Computed values

Compound  Symmetry  System  Functional  Remark  Result
Na3Sc3ZrTe8  No. 166  -  r2SCAN+rVV10  -  Vzz at the Na nucleus -0.104 ×10²¹ V/m²; EFG asymmetry (Na) 0.71; Na quadrupolar coupling magnitude 0.263 MHz; highest-frequency Na NQR line 0.142 MHz; Vzz at the Sc nucleus -0.70 ×10²¹ V/m²; EFG asymmetry (Sc) 0.45
TiRh3In2  No. 123  -  r²SCAN  -  elastic stiffness constant C11 273 GPa; elastic stiffness constant C12 114 GPa; elastic stiffness constant C13 156 GPa; elastic stiffness constant C33 211 GPa; elastic stiffness constant C44 81.4 GPa; elastic stiffness constant C66 75.1 GPa
(20-1) Cu5S2Cl3 surface  No. 8  -  r²SCAN  -  surface energy per unit area 0.1 J/m^2
ordered NiGa0.2Al0.8  No. 123  -  r²SCAN  -  cell volume per atom 12 Å^3/atom
Li3NbO4  I-43m  Nb on Li's site  DD-RSH-CAM  -  emission linewidth at 300 K for hole capture by the +3 charge state 0.81 eV
Ca2MgPtO6  P21/c  at 300 K  r²SCAN  -  size of cubic forces relative to harmonic forces in per cent for classical thermal motion 16; percentage share of four-phonon interactions in the scattering of heat-conducting phonons 6; percentage contribution of tunneling to thermal conductivity 7
Mo5B2P  No. 140  -  r²SCAN  -  ρ (I ∥ a) at 300 K 49 μΩ-cm; electrical resistivity along the c axis at 300 K 48 μΩ-cm
Sr3Ca4Sn3N2  Cmmm  -  r²SCAN  -  resistivity–mean free path product along the worst axis 687 ×10⁻¹⁶ Ω m²
marcasite-type RuP2  -  Si_P, defect formation energy minimized over growth conditions  r2SCAN with HSE06 band edges  further charges may be stable  formation energy ΔEf with the Fermi level at the center of the bandgap 0.99 eV
Fm-3m Pd(111) on P63/mmc Zr2N2S(0001)  -  -  r2SCAN+rVV10 with HSE06 band edges  this method failed a lab check: a barrier's change between two metals on one substrate  Ec − EF at the interface 0.201 eV; EF − Ev at the interface 1.23 eV
SrCuP  No. 194  -  HSE06 + spin-orbit coupling  -  mh* in the heaviest direction 0.94 m0; hole DOS effective mass 0.37 m0; NV (300 K) 5.7e+18 cm^-3
BaAg2SiTe2Se2  No. 5  electrons as charge carriers  HSE06 + spin-orbit coupling  -  peak relaxation-time-normalized power factor at 300 K with S at least 100 μV K⁻¹ in absolute value 2.6 ×10¹⁰ W/(m K² s); peak relaxation-time-normalized power factor at 600 K with S at least 100 μV K⁻¹ in absolute value 7.2 ×10¹⁰ W/(m K² s); peak relaxation-time-normalized power factor at 900 K with S at least 100 μV K⁻¹ in absolute value 19 ×10¹⁰ W/(m K² s)
RbC  No. 71  -  PBEsol  -  lowest zone-centre optic mode frequency (negative when imaginary) 74.58 cm^-1
InMoO4(O2)  No. 44  -  r2SCAN+rVV10  -  highest magnetic moment on any atom 0.32 μ_B; saturation magnetic polarisation Js 0.00 T; ferromagnetic stabilization energy relative to the lowest competing magnetic order -8 meV per magnetic atom
Cs3ScCl6  C2/c  -  r²SCAN  -  r²SCAN bandgap excluding SOC 4.49 eV
hexagonal Ga2S3  -  electrons as charge carriers  r2SCAN + spin-orbit coupling  -  peak relaxation-time-normalized power factor at 300 K with S at least 100 μV K⁻¹ in absolute value 2.1 ×10¹⁰ W/(m K² s)